Computed values

Calculations on AuRh2Se4 (Fd-3m, No. 227) with r2SCAN yield a unit cell volume of 1168 Å³ and a number of formula units Z of 8.
Calculations on (CH3NH3)2HgBr4 (Cmce, No. 64) with HSE06+D3 yield a unit-cell volume of 1227 Å³ and a number of atoms in the cell of 84.